According to r2SCAN+rVV10, MgHg4Te5 (I-4m2) has a theoretical density of 7.06 g cm⁻³, an E_hull (compound itself excluded from the hull) of 7 meV per atom and a cohesion energy of 2.06 eV per atom.

At the DFT-r2SCAN level, triclinic Li4CoFeS4 (P1) shows a theoretical density of 2.72 g cm⁻³, an E_hull (compound itself excluded from the hull) of 89 meV per atom and a cohesion energy of 3.79 eV per atom.

At the r2SCAN+U level, monoclinic Al2Ti3O5 (C2/m) shows a theoretical density of 4.35 g cm⁻³ and an E_hull (compound itself excluded from the hull) of 257 meV per atom.

According to DFT-PBEsol, cubic ordered Fe2CoSi0.25Ge0.75 (P-43m) has a theoretical density of 8.747 g cm⁻³, a mean distance to the closest neighbouring atom of 2.414 Å, a lattice constant a of 5.607 Å, an average bond length from Ge to its 8 closest atoms of 2.437 Å and an average bond length from Si to its 8 closest atoms of 2.401 Å.